{"formula": "tetragonal Cs2Ca2SbBi", "sg": "P4mm", "xc": "rev-vdW-DF2", "remark": "doubtful", "directionally averaged hole effective mass (harmonic mean) [m_e]": 2.347}
{"formula": "B4Se4Cl3F", "sg": "Amm2", "xc": "rVV10", "directionally averaged hole effective mass (harmonic mean) [m_e]": 0.743, "frequency of the highest optical mode at Γ in the computed cell [cm⁻¹]": 1255, "excess enthalpy over a mechanical mixture of Amm2 BSeF and Amm2 BSeCl [meV per atom]": -0.725}
{"formula": "rhombohedral CdInPSe", "sg": "R3m", "xc": "WC", "directionally averaged hole effective mass (harmonic mean) [m_e]": 0.087}
{"formula": "triclinic PdPtTe2O6", "sg": "P-1", "xc": "mTASK", "directionally averaged hole effective mass (harmonic mean) [m_e]": 1.595}